DFT results

When C6H5N5 (P-1, #2) is calculated with hybrid DFT (HSE06), the calculated minimum direct band gap is 4.86 eV and the calculated E_g (with SOC) is 4.84 eV.
We ran a dielectric-dependent hybrid+SOC on the BiScO3–SrSnxTi1−xO3 (x = 0.5) heterointerface (substrate: SrSn0.5Ti0.5O3(001)) and found that its valence band offset (BiScO3 relative to SrSn0.5Ti0.5O3) is 1.143 eV, its calculated band gap E_g of BiScO3 is 3.548 eV and its calculated band gap E_g of SrSn0.5Ti0.5O3 is 5.251 eV.
We ran r2SCAN+rVV10 with HSE06 band edges on Fm-3m TiN(100) on F-43m Li2AgSb(110), fit 2 (remark: this method failed a lab check: a barrier's change between two metals on one substrate) and found that its n-SBH is 0.843 eV and its p-SBH is -0.178 eV.
When Y2CoZn3 (Cm, #8) is calculated with DFT (r2SCAN), the C11 is 95.7 GPa, the C12 is 49.8 GPa, the C13 is 48.2 GPa, the C22 is 135 GPa, the C23 is 58.2 GPa and the C33 is 107 GPa.
We ran hybrid DFT (HSE06) on the (100) LaOsGe3 surface (I4mm, #107) (17.7 Å film) and found that its calculated band gap E_g is 0.00 eV.
We ran DFT (r2SCAN) on La3Ag2Sn (Cmmm, #65) and found that its total magnetic moment per atom is 0.13 μ_B/atom.
We ran r2SCAN+rVV10 on Y8PtTe4Se3 (R-3m, #166) and found that its distance between the nearest yttrium and platinum atoms is 2.76 angstrom, its distance between the nearest yttrium and selenium atoms is 2.90 angstrom and its distance between the nearest yttrium and tellurium atoms is 3.08 angstrom.
When the InxGa1−xAs (x = 0.5625)–In0.5625Al0.4375As0.125P0.875 heterointerface (substrate: InP(001)) is calculated with HSE06+SOC, the valence band offset (In0.5625Ga0.4375As relative to In0.5625Al0.4375As0.125P0.875) is 0.482 eV and the calculated band gap E_g of In0.5625Ga0.4375As is 0.601 eV.
When the O_i defect in Ge(SeO3)2 (Pa-3, #205) (in the growth that favours it most) is calculated with r2SCAN with HSE06 band edges, the defect formation energy at mid-gap is 3.11 eV.
When RbInTe2 (I4/mcm) is calculated with HSE06+SOC, the undoped electrical conductivity over relaxation time at 900 K is 0.00029 ×10¹⁸ per Ω m s.
We ran DFT (r2SCAN) on Rh2Zn (Cm, #8) and found that its volume is 13.6 Å³/atom.
When CuC2NH2Br (P-1, #2) (-1.2% biaxial strain in the (010) plane) is calculated with HSE06+D3(BJ), the lowest zone-center optical phonon frequency (negative if imaginary) is 45.46 cm⁻¹.
We ran hybrid DFT (HSE06) on the (100) surface of CaCoNiGe2 (I-4m2) (7.9 Å film) and found that its workfunction is 4.20 eV.
When C14H12CoN4 (C2/c, #15) is calculated with r2SCAN+rVV10, the modulus of rigidity (G) is 10.1 GPa, the Young's modulus is 25.3 GPa, the ν is 0.25, the density is 1.46 g/cc, the bulk modulus is 4.9 GPa and the elastic anisotropy index Aᵁ is 19.
We ran hybrid DFT (HSE06) on Cd2(SO4)(OH)2 (P21/c) and found that its calculated minimum direct band gap is 4.86 eV and its calculated E_g (with SOC) is 4.70 eV.
We ran DFT (r2SCAN) on ScRhP (P-62m, #189) and found that its average Bader charge of Sc is 1.61 e, its average Bader charge of Rh is -0.56 e and its average Bader charge of P is -1.04 e.
We ran DFT (r2SCAN) on La2Au5Si3 (Ibam, #72) and found that its lanthanum 5d occupation number per atom is 2.2, its occupied La 5d band center relative to the Fermi level is -2.67 eV, its lanthanum 4f occupation number per atom is 0.2, its occupied La 4f band center relative to the Fermi level is -2.18 eV, its gold 5d occupation number per atom is 9.6 and its occupied Au 5d band center relative to the Fermi level is -5.27 eV.
We ran PET-OMat-S (machine-learned potential) on RuNi3SiGe (P-6m2) and found that its lowest zone-center optical phonon frequency (negative if imaginary) is -45.90 cm⁻¹.
When CBr3F (Pnma) (at 6 GPa) is calculated with DFT (LDA) (remark: doubtful), the average electron effective mass is 2.67 m_e.
When zinc tantalate (P321, #150) is calculated with DFT (r2SCAN), the modulus of rigidity (G) is 101 GPa, the Young's modulus is 263 GPa, the ν is 0.30, the density is 8.69 g/cc, the bulk modulus is 219 GPa and the elastic anisotropy index Aᵁ is 0.16.
We ran DFT (r2SCAN) on Sc4CS3 (I4/mmm, #139) and found that its modulus of rigidity (G) is 80.2 GPa, its Young's modulus is 194 GPa, its ν is 0.21, its density is 3.60 g/cc, its bulk modulus is 111 GPa and its elastic anisotropy index Aᵁ is 0.28.
We ran DFT (r2SCAN) on Ag5Au4Zn4 (I4/m, #87) and found that its silver 4d occupation number per atom is 9.9, its occupied Ag 4d band center relative to the Fermi level is -5.16 eV, its gold 5d occupation number per atom is 9.8, its occupied Au 5d band center relative to the Fermi level is -4.73 eV, its zinc 3d occupation number per atom is 10 and its occupied Zn 3d band center relative to the Fermi level is -7.80 eV.
We ran hybrid DFT (HSE06) on the Lu_Hf-Sr_Hf complex in monoclinic hafnium oxide (P21/c, #14) (remark: the host may rearrange around Lu_Hf–Sr_Hf(0)) and found that its magnetic moment (q = 0) is 1 μB.
When 121Sb Mössbauer spectroscopy of Zr5Sb3N (P63/mcm, #193) is calculated with DFT (r2SCAN), the isomer shift (IS) at the Sb site relative to InSb is 1.83 mm/s, the Sb quadrupole interaction eQV_zz is 6.84 mm/s, the EFG V_zz (Sb) is -15.6 ×10²¹ V/m² and the η of the EFG at Sb is 0.90.